Calculated properties

Within r2SCAN+rVV10 with HSE06 band edges, Br substituting for Se in high-temperature GeSe₂ (on the 4e position, fractional coordinates 0.23, 0.12, 0.9) is found to have a N_unpaired (q = +1) of 0.00, a N_unpaired (q = 0) of 1 and a N_unpaired (q = -1) of 0.00.

Ni substituting for In in orthorhombic InKBr₄ (Pnna) was studied in r2SCAN+rVV10 with HSE06 band edges (remark: further charges may be stable), where its N_unpaired (q = 0) equals 3 and its N_unpaired (q = -1) equals 2.

Within r2SCAN+rVV10 with HSE06 band edges, a Rb vacancy defect in rhombohedral YRbS₂ (R3̄m) is found to have a N_unpaired (q = +1) of 0.00, a N_unpaired (q = 0) of 1 and a N_unpaired (q = -1) of 0.00.

Al substituting for Be in tetragonal BeCN₂ (I4̄m2) was studied in r2SCAN with HSE06 band edges, where its N_unpaired (q = +1) equals 0.00 and its N_unpaired (q = 0) equals 1.

Within r2SCAN with HSE06 band edges, a Ca vacancy defect in clinopyroxene ZnCaGe₂O₆ (C2/c) (remark: further charges may be stable) is found to have a N_unpaired (q = +2) of 0.00, a N_unpaired (q = -1) of 1 and a N_unpaired (q = -2) of 0.00.

Within r2SCAN with HSE06 band edges, a Mg vacancy defect in orthorhombic Mg₂BO₃F (Pnma) (crystallographic site 4c, frac. coords. [0.13, 0.25, 0.57]) (remark: further charges may be stable) is found to have a N_unpaired (q = -1) of 1 and a N_unpaired (q = -2) of 0.00.

Within r2SCAN with HSE06 band edges, O on F's site in Ba(AsF6)F (P-1) (site 2i at 0.13 0.18 0.58) is found to have a N_unpaired (q = +1) of 0.00, a N_unpaired (q = 0) of 1 and a N_unpaired (q = -1) of 0.00.

Within r2SCAN+rVV10 with HSE06 band edges, O on Sb's site in Sr2MgBiSb (Cmc21) is found to have a N_unpaired (q = +1) of 0.00, a N_unpaired (q = 0) of 1 and a N_unpaired (q = -1) of 0.00.

Within r2SCAN with HSE06 band edges, a P self-interstitial in cubic Ga₄AsP₃ (P4̄3m) is found to have a N_unpaired (q = +1) of 0.00, a N_unpaired (q = 0) of 1 and a N_unpaired (q = -1) of 0.00.

Within r2SCAN with HSE06 band edges, C substituting for N in orthorhombic GaZn₂O₂N (Cmc2₁) is found to have a N_unpaired (q = +1) of 2, a N_unpaired (q = 0) of 1 and a N_unpaired (q = -1) of 0.00.

Within r2SCAN with HSE06 band edges, a Sc vacancy defect in delafossite ScCuO₂ (R3̄m) (remark: further charges may be stable) is found to have a N_unpaired (q = -2) of 1 and a N_unpaired (q = -3) of 0.00.

Within r2SCAN with HSE06 band edges, a Bi vacancy defect in monoclinic BiAsO₄ (P2₁/c) is found to have a N_unpaired (q = +1) of 2, a N_unpaired (q = -2) of 1 and a N_unpaired (q = -3) of 0.00.